PaOI (space group R-3m) by r2SCAN+rVV10 => formation energy from the elements -2.44 eV/atom
HgTeS3 (space group P21/c) by r2SCAN => formation energy from the elements -0.04 eV/atom
MoOF2 (space group C2) by r2SCAN+U => formation energy from the elements -2.43 eV/atom
Ti3Sc (space group Cmcm) by PET-OMat-S (machine-learned potential) => formation energy from the elements 0.06 eV/atom